Simulation summary

At the the study of a defect (r²SCAN, against HSE06's band edges) level, the Hᵢ defect in zinc-blende BSb shows a mid-gap defect formation energy in the most favourable chemical-potential limit of 2.49 eV. At the the study of a defect (r²SCAN+rVV10, against HSE06's band edges) level, interstitial H in AgMg2GaTe4 (I-42m) shows a mid-gap defect formation energy in the most favourable chemical-potential limit of 1.87 eV. According to the study of a defect (r²SCAN+rVV10, against HSE06's band edges), Sb on Si's site in SiTeS (P21/c) has a mid-gap defect formation energy in the most favourable chemical-potential limit of 1.71 eV. At the the study of a defect (r²SCAN, against HSE06's band edges) level, the Asᵢ defect in coesite (SiO₂) shows a mid-gap defect formation energy in the most favourable chemical-potential limit of 6.57 eV and an interstitial E_f at E_F = E_g/2 (elemental chemical potential) of 6.57 eV. According to the study of a defect (r²SCAN+rVV10, against HSE06's band edges), the Oᵢ defect in Ag₃InGa₂Se₆ (I4̄, No. 82) has a mid-gap defect formation energy in the most favourable chemical-potential limit of 1.85 eV and an interstitial E_f at E_F = E_g/2 (elemental chemical potential) of -0.53 eV. At the the study of a defect (r²SCAN, against HSE06's band edges, with one trapped carrier's self-interaction removed) level, the Zn_Ga defect in Ga₂Al₄O₈(O₂) (Pnnm, No. 58) shows a mid-gap defect formation energy in the most favourable chemical-potential limit of 0.53 eV. According to the study of a defect (r²SCAN+rVV10, against HSE06's band edges, with one trapped carrier's self-interaction removed), the Ag_Mg defect in Mg₄Se₃S (R3m, No. 160) has a mid-gap defect formation energy in the most favourable chemical-potential limit of 0.55 eV. According to the study of a defect (r²SCAN, against HSE06's band edges), the Mgᵢ defect in Lu₂O₂(O₂) (C2/m, No. 12) has a mid-gap defect formation energy in the most favourable chemical-potential limit of 2.79 eV and an interstitial E_f at E_F = E_g/2 (elemental chemical potential) of -3.16 eV. At the the study of a defect (r²SCAN+rVV10, against HSE06's band edges) level, interstitial Be in BiInTe3 (P21/m) shows a mid-gap defect formation energy in the most favourable chemical-potential limit of 0.67 eV and an interstitial E_f at E_F = E_g/2 (elemental chemical potential) of 0.00 eV. According to the study of a defect (r²SCAN, against HSE06's band edges), As on Se's site in Zn2Al2Se5 (P21) has a mid-gap defect formation energy in the most favourable chemical-potential limit of 0.97 eV. At the the study of a defect (r²SCAN, against HSE06's band edges) level, the Ti_Zr defect in ZrTaN₃ (Pnma, No. 62) shows a mid-gap defect formation energy in the most favourable chemical-potential limit of 1.05 eV and a formation energy of the defect on its preferred site (Fermi level at midgap, most favourable chemical potentials) of 1.05 eV. At the the study of a defect (r²SCAN, against HSE06's band edges) level, the Znᵢ defect in In₃AlO₆ (R3̄, No. 148) shows a mid-gap defect formation energy in the most favourable chemical-potential limit of 0.78 eV and an interstitial E_f at E_F = E_g/2 (elemental chemical potential) of 0.11 eV. At the the study of a defect (r²SCAN, against HSE06's band edges) level, the Fe_Al defect in Cu₂Al₂Se₃S (C2, No. 5) shows a mid-gap defect formation energy in the most favourable chemical-potential limit of 0.26 eV. At the the study of a defect (r²SCAN, against HSE06's band edges) level, interstitial Co in K2Zn2O3 (P21/c) shows a mid-gap defect formation energy in the most favourable chemical-potential limit of 2.35 eV and an interstitial E_f at E_F = E_g/2 (elemental chemical potential) of 2.35 eV. According to the study of a defect (r²SCAN, against HSE06's band edges), a substitutional vanadium impurity at the Ga site in Ac₂GaAlO₆ (Fm3̄m, No. 225) has a mid-gap defect formation energy in the most favourable chemical-potential limit of -0.06 eV. According to the study of a defect (r²SCAN, against HSE06's band edges), Mg on Al's site in Na3Ca3AlP4 (P63mc) has a mid-gap defect formation energy in the most favourable chemical-potential limit of 0.34 eV. According to the study of a defect (r²SCAN, against HSE06's band edges), interstitial Zn in Sr2Zr7O16 (R-3) has a mid-gap defect formation energy in the most favourable chemical-potential limit of 1.58 eV and an interstitial E_f at E_F = E_g/2 (elemental chemical potential) of 1.58 eV. At the the study of a defect (r²SCAN+rVV10, against HSE06's band edges, with one trapped carrier's self-interaction removed) level, the Na_Sn defect in K₂SnSe₂ (P2₁/c, No. 14) shows a mid-gap defect formation energy in the most favourable chemical-potential limit of 0.58 eV and a formation energy of the defect on its preferred site (Fermi level at midgap, most favourable chemical potentials) of 0.58 eV. At the the study of a defect (r²SCAN, against HSE06's band edges) level, Ag vacancy in AgAlTe2 (I-42d) shows a mid-gap defect formation energy in the most favourable chemical-potential limit of -0.23 eV. According to the study of a defect (r²SCAN+rVV10, against HSE06's band edges), the Fᵢ defect in MgHg₂CdTe₄ (I4̄2m, No. 121) has a mid-gap defect formation energy in the most favourable chemical-potential limit of 1.81 eV and an interstitial E_f at E_F = E_g/2 (elemental chemical potential) of -3.01 eV. According to the study of a defect (r²SCAN, against HSE06's band edges), the Y_Ti defect in brookite TiO₂ (Pbca, No. 61) has a mid-gap defect formation energy in the most favourable chemical-potential limit of 1.57 eV and a formation energy of the defect on its preferred site (Fermi level at midgap, most favourable chemical potentials) of 1.57 eV. According to the study of a defect (r²SCAN+rVV10, against HSE06's band edges), the Fᵢ defect in AgIn₃Sb₂Te₂ (P4̄m2, No. 115) has a mid-gap defect formation energy in the most favourable chemical-potential limit of 0.83 eV and an interstitial E_f at E_F = E_g/2 (elemental chemical potential) of -2.81 eV.